* InSnO3 (P-31m): MACE-MPA-0 (machine-learned potential) unit cell volume (10 atoms) 178.9 Å³
* NbO2Br (Ama2): r2SCAN+rVV10 unit cell volume 277.1 Å³, number of atoms in the cell 16, volume per atom 17.32 Å³
* Zn2ZrTiN4 (P2/m): PBEsol unit cell volume 83.31 Å³, number of formula units Z 1, volume per atom 10.41 Å³
* Mn3Al2Ge (Pmmm): r2SCAN unit cell volume 84.18 Å³, number of formula units Z 1
* PtPdNi2 (R3m): PBEsol unit cell volume (hexagonal axes) 154.7 Å³, number of atoms in the cell 12, volume per atom 12.89 Å³
* Cd4ZnTe5 (Cm): Stillinger-Weber (force field) unit cell volume 655.6 Å³, number of formula units Z 2
* LiBa2AuAs2 (P-6m2): N12 unit cell volume 159.4 Å³, number of formula units Z 1
* RhRuO4 (P21/c): r2SCAN unit cell volume 124.9 Å³, number of atoms in the cell 12
* MnP-type PdSi (Pnma): PET-OMAD-S (machine-learned potential) unit cell volume (Z = 4) 116.2 Å³
* Cd3ZnTeSe3 (R3m): Stillinger-Weber (force field) unit cell volume (hexagonal axes) 668.9 Å³, number of formula units Z 3, volume per atom 27.87 Å³
* SbSeO (C2): rVV10 unit cell volume 260.1 Å³, number of formula units Z 4
* Na2Zn2O3 (P43212): PET-OMat-S+D3(BJ) (machine-learned potential) unit cell volume 360.2 Å³, number of formula units Z 4
* RhAsS (P213): r2SCAN unit cell volume (12 atoms) 195.8 Å³
* Fe2RuCo5Ni2 (Cm): PBEsol unit cell volume 215.8 Å³, number of atoms in the cell 20
* Li4P2Se6 (C2/m): r2SCAN+rVV10 unit cell volume 508.6 Å³, number of atoms in the cell 24
* ZnRh3 (I4/mmm): optPBE-vdW unit cell volume (8 atoms) 113.0 Å³